Crystal	Symmetry	Functional	Result
TiSiC2	R3m	PET-OMAD-S (machine-learned potential)	lowest ω_opt(Γ) (< 0 if imaginary) 159.0 cm^-1; average linear CTE at 300 K 2.710 10⁻⁶/K; linear thermal expansion coefficient perpendicular to the c axis at 300 K 4.717 10⁻⁶/K; linear thermal expansivity along c at 300 K -1.304 10⁻⁶/K; overall Grueneisen parameter (T = 300 K) 0.625; C_p at 300 K 65.52 J/(mol K)
BaMg2Sb2	I4/mmm	GGA-PBEsol	lowest ω_opt(Γ) (< 0 if imaginary) 55.07 cm^-1; average linear CTE at 300 K 17.57 10⁻⁶/K; linear thermal expansion coefficient perpendicular to the c axis at 300 K 18.96 10⁻⁶/K; linear thermal expansivity along c at 300 K 14.78 10⁻⁶/K; overall Grueneisen parameter (T = 300 K) 1.475; C_p at 300 K 121.90 J/(mol K)
PdP2	C2/c	GGA-PBEsol	lowest ω_opt(Γ) (< 0 if imaginary) 118.0 cm^-1; average linear CTE at 300 K 4.715 10⁻⁶/K; overall Grueneisen parameter (T = 300 K) 0.701; C_p at 300 K 63.33 J/(mol K); S(298.15 K) 69.60 J/(mol K)
Y2SSe2	Immm	GGA-PBEsol	lowest ω_opt(Γ) (< 0 if imaginary) 91.98 cm^-1; average high-frequency dielectric constant 7.391; average linear CTE at 300 K 9.612 10⁻⁶/K; overall Grueneisen parameter (T = 300 K) 0.858; C_p at 300 K 119.35 J/(mol K); S(298.15 K) 179.75 J/(mol K)
BaMg2As2	Fddd	r²SCAN	lowest ω_opt(Γ) (< 0 if imaginary) 40.42 cm^-1; average linear CTE at 300 K 12.49 10⁻⁶/K; overall Grueneisen parameter (T = 300 K) 1.265; C_p at 300 K 118.45 J/(mol K); S(298.15 K) 179.40 J/(mol K)
CdBiP	I2_12_12_1	PET-OMAD-S (machine-learned potential)	lowest ω_opt(Γ) (< 0 if imaginary) 35.46 cm^-1; average linear CTE at 300 K 8.327 10⁻⁶/K; overall Grueneisen parameter (T = 300 K) 0.603; C_p at 300 K 71.43 J/(mol K); S(298.15 K) 130.35 J/(mol K)
W2RuPt	P4/mmm	PET-OMAD-S (machine-learned potential)	lowest ω_opt(Γ) (< 0 if imaginary) 104.6 cm^-1; average linear CTE at 300 K 4.800 10⁻⁶/K; linear thermal expansion coefficient perpendicular to the c axis at 300 K 3.344 10⁻⁶/K; linear thermal expansivity along c at 300 K 7.713 10⁻⁶/K; overall Grueneisen parameter (T = 300 K) 1.638; C_p at 300 K 96.20 J/(mol K)
ScRhTe	F-43m	GGA-PBEsol	lowest ω_opt(Γ) (< 0 if imaginary) 179.7 cm^-1; average linear CTE at 300 K 9.289 10⁻⁶/K; overall Grueneisen parameter (T = 300 K) 1.811; C_p at 300 K 71.52 J/(mol K); S(298.15 K) 96.96 J/(mol K)
MgB	R-3m	r²SCAN	lowest ω_opt(Γ) (< 0 if imaginary) 205.0 cm^-1; average linear CTE at 300 K 9.087 10⁻⁶/K; linear thermal expansion coefficient perpendicular to the c axis at 300 K 7.120 10⁻⁶/K; linear thermal expansivity along c at 300 K 13.02 10⁻⁶/K; overall Grueneisen parameter (T = 300 K) 1.082; C_p at 300 K 35.80 J/(mol K)
Cu3PSe4	P-43m	PET-OMAD-S (machine-learned potential)	lowest ω_opt(Γ) (< 0 if imaginary) 57.26 cm^-1; average linear CTE at 300 K 8.184 10⁻⁶/K; overall Grueneisen parameter (T = 300 K) 0.923; C_p at 300 K 188.64 J/(mol K); S(298.15 K) 285.76 J/(mol K)
MgYPdRh	F-43m	PET-OMAD-S (machine-learned potential)	lowest ω_opt(Γ) (< 0 if imaginary) 113.8 cm^-1; average linear CTE at 300 K 13.14 10⁻⁶/K; overall Grueneisen parameter (T = 300 K) 1.871; C_p at 300 K 96.96 J/(mol K); S(298.15 K) 145.80 J/(mol K)
Heusler LiIrGa2	-	PET-OMAD-S (machine-learned potential)	lowest ω_opt(Γ) (< 0 if imaginary) 144.9 cm^-1; average linear CTE at 300 K 13.86 10⁻⁶/K; overall Grueneisen parameter (T = 300 K) 1.901; C_p at 300 K 93.56 J/(mol K); S(298.15 K) 131.12 J/(mol K)